First-principles data

NiLi in Pm-3m | PBE | cell volume V (Z = 1) 22.44 Å³
La3AlP in Pm-3m | PBE | cell volume V 174.2 Å³ | number of formula units Z 1
SbN2S2 in C2/m | HSE06+D3(BJ) | cell volume V (Z = 2) 222.0 Å³
Gd3ScO6 in Ia-3 | r2SCAN | cell volume V (80 atoms) 1179 Å³
La2MnN4 in Pnma | r2SCAN | cell volume V 401.5 Å³ | number of formula units Z 4
SiTe in Cmc21 | r2SCAN | cell volume V 240.2 Å³ | number of atoms in the cell 8
Ba2AlTaO6 in Fm-3m | rSCAN | cell volume V (Z = 4) 505.1 Å³
vacancy-ordered double perovskite Cs2TeI6 | r2SCAN | cell volume V (36 atoms) 1683 Å³
CsAg2PS4 in I-42m | PET-OMat-S (machine-learned potential) | cell volume V 401.0 Å³ | number of formula units Z 2
Li2BaSrSb2 in P-4m2 | HSE06 | cell volume V 215.7 Å³ | number of formula units Z 1
YScCu in I4mm | r2SCAN+D3(BJ)-ATM | cell volume V 132.9 Å³ | number of atoms in the cell 6
3R-CaGe2 in R-3m | PET-OMAD-S (machine-learned potential) | cell volume V (hexagonal axes, Z = 3) 210.2 Å³ | volume per atom 23.36 Å³